Computed values

Within r²SCAN, K2SO4 (space group Pnma) is found to have an aggregate shear modulus of 18.6 GPa, a Young's modulus (isotropic average) of 47.3 GPa, an effective isotropic Poisson ratio of 0.271, an elastic stiffness c11 of 63.1 GPa, an elastic stiffness c12 of 23.5 GPa and an elastic stiffness c13 of 22.0 GPa. In experiments on it, the shear modulus is 17.4 GPa, the Young's modulus is 44.1 GPa and the Poisson's ratio is 0.27.